SrCu3Sn4O12 [Im-3] / r2SCAN+U / bulk elastic modulus: 199 GPa
AgNiSbXeF₁₁ [C2/c, No. 15] / r2SCAN meta-GGA / bulk elastic modulus: 20 GPa